First-principles data

Crystal & Space group & Functional & Volume [Å³ per atom] \\
\hline
Nb4VGe & #38 & DFT (r2SCAN) & 16.7 \\
DyPaSe4 & C2/m & r²SCAN+rVV10 & 30.0 \\